Calculated properties

With r²SCAN with HSE06 band edges, we obtain for La substituting for Sr in strontium titanate (R-3c, #167) (in the growth limit that most favours this defect) (remark: By its imaginary polar vibration the perfect crystal would distort at 0 K, and these numbers are for the undistorted form) a formation energy (charge +1, Fermi level at VBM) of -3.27 eV and a formation energy (charge 0, Fermi level at VBM) of 0.14 eV.
With r²SCAN with HSE06 band edges, we obtain for Cl substituting for O in orthorhombic calcium stannate (4c site at fractional coordinates (0.46, 0.25, 0.6), growth optimized for forming this defect) (remark: further charges may be stable) a formation energy (charge 0, Fermi level at VBM) of 3.56 eV.
With r²SCAN with HSE06 band edges, we obtain for the H interstitial in BeZnSn2As4 (I-4, #82) (in the growth limit that most favours this defect) a formation energy (charge +1, Fermi level at VBM) of 1.21 eV, a formation energy (charge 0, Fermi level at VBM) of 2.32 eV and a formation energy (charge -1, Fermi level at VBM) of 2.75 eV.
With r²SCAN with HSE06 band edges, we obtain for a P self-interstitial in chalcopyrite zinc tin phosphide (in the growth limit that most favours this defect) a formation energy (charge +3, Fermi level at VBM) of 2.57 eV, a formation energy (charge +2, Fermi level at VBM) of 2.46 eV, a formation energy (charge +1, Fermi level at VBM) of 2.39 eV, a formation energy (charge 0, Fermi level at VBM) of 3.05 eV, a formation energy (charge -1, Fermi level at VBM) of 4.24 eV and a formation energy (charge -2, Fermi level at VBM) of 6.36 eV.
Calculations on a Mg-on-Ga antisite in Mg2GaPN4 (Pmn2_1, #31) (in the growth limit that most favours this defect) with r²SCAN with HSE06 band edges (remark: further charges may be stable) yield a formation energy (charge 0, Fermi level at VBM) of 1.18 eV and a formation energy (charge -1, Fermi level at VBM) of 2.04 eV.
With r²SCAN with HSE06 band edges, we obtain for the H interstitial in CaAgScS3 (P2_1/m, #11) (in the growth limit that most favours this defect) a formation energy (charge +1, Fermi level at VBM) of 0.52 eV, a formation energy (charge 0, Fermi level at VBM) of 2.04 eV and a formation energy (charge -1, Fermi level at VBM) of 2.80 eV.
Calculations on interstitial Ag in La3AgO6 (P2/m) (in equilibrium with the phases into which the crystal would decompose) with r²SCAN with HSE06 band edges (remark: further charges may be stable) yield a formation energy (charge +3, Fermi level at VBM) of -1.51 eV, a formation energy (charge +2, Fermi level at VBM) of -0.71 eV, a formation energy (charge +1, Fermi level at VBM) of 0.52 eV, a formation energy (charge 0, Fermi level at VBM) of 2.09 eV and a formation energy (charge -1, Fermi level at VBM) of 3.77 eV.
With r²SCAN+rVV10 with HSE06 band edges, we obtain for interstitial H in 1T-PtS2 (P-3m1) (in the growth that favours it most) (remark: further charges may be stable) a formation energy (charge +1, Fermi level at VBM) of 0.85 eV, a formation energy (charge 0, Fermi level at VBM) of 1.75 eV and a formation energy (charge -1, Fermi level at VBM) of 2.52 eV.
With r²SCAN with HSE06 band edges, we obtain for a vacancy on the O sublattice in MgCd7O8 (P3m1, #156) (1b site at fractional coordinates 1/3, 2/3, 0.89, optimal growth conditions for forming this defect) (remark: further charges may be stable; Its formation energy is below zero at every Fermi level, so either the crystal takes up this defect in bulk, or a competing phase that would limit it isn't listed) a formation energy (charge +2, Fermi level at VBM) of -2.22 eV, a formation energy (charge +1, Fermi level at VBM) of -1.05 eV and a formation energy (charge 0, Fermi level at VBM) of -0.12 eV.
Calculations on the H interstitial in Rb2Ag4S3 (C2/m, #12) (in the growth limit that most favours this defect) with r²SCAN with HSE06 band edges yield a formation energy (charge +1, Fermi level at VBM) of 0.68 eV and a formation energy (charge -1, Fermi level at VBM) of 2.25 eV.
Calculations on Li substituting for Sr in SrCaNF (R3m, #160) (in the growth limit that most favours this defect) with r²SCAN with HSE06 band edges (remark: further charges may be stable) yield a formation energy (charge 0, Fermi level at VBM) of 1.30 eV and a formation energy (charge -1, Fermi level at VBM) of 2.10 eV.
Calculations on interstitial Li in BeSeO3·H2O (P212121) (in the growth that favours it most) with r²SCAN with HSE06 band edges (remark: further charges may be stable) yield a formation energy (charge +1, Fermi level at VBM) of -1.47 eV and a formation energy (charge 0, Fermi level at VBM) of 2.24 eV.
Calculations on substitutional N in trigonal selenium (P3_121, #152) (in the growth limit that most favours this defect) with r²SCAN+rVV10 with HSE06 band edges yield a formation energy (charge +1, Fermi level at VBM) of 3.37 eV, a formation energy (charge 0, Fermi level at VBM) of 3.56 eV and a formation energy (charge -1, Fermi level at VBM) of 4.16 eV.
With r²SCAN with HSE06 band edges, we obtain for Gd substituting for Ag in silver zinc tin sulfide (I-4, #82) (2c site at fractional coordinates (0, 0.5, 0.25), growth optimized for forming this defect) a formation energy (charge 0, Fermi level at VBM) of 2.64 eV.
With r²SCAN with HSE06 band edges, we obtain for the H interstitial in Ba3Sc(CO3)F7 (Cmcm, #63) (in the growth limit that most favours this defect) a formation energy (charge +1, Fermi level at VBM) of -1.87 eV, a formation energy (charge 0, Fermi level at VBM) of 3.40 eV and a formation energy (charge -1, Fermi level at VBM) of 6.70 eV.
Calculations on Al on Ge's site in beta-GeS2 (P21/c) (site 4e at 0.17 0.69 0.78, in the growth that favours it most) with r²SCAN+rVV10 with HSE06 band edges yield a formation energy (charge +1, Fermi level at VBM) of 1.10 eV, a formation energy (charge 0, Fermi level at VBM) of 1.15 eV and a formation energy (charge -1, Fermi level at VBM) of 2.13 eV.